Computed values

At the r2SCAN level, Ni3RhSi4 [P21/m, #11] shows a ΔHf of -0.56 eV/atom.
According to MS1, Ca4SeSF4 [C2/m, #12] (remark: doubtful: it includes the strain energy of another functional's geometry) has a ΔHf of -3.22 eV/atom.
According to r2SCAN0, ReCl3 [R-3m, #166] has a ΔHf of -0.87 eV/atom. As measured, it has a formation enthalpy of -264 kJ/mol, or -0.684 eV/atom (298 K).
According to PET-OMat-S (machine-learned potential), Pt5Ni4Cu [P4/mmm] has a ΔHf of -0.10 eV/atom.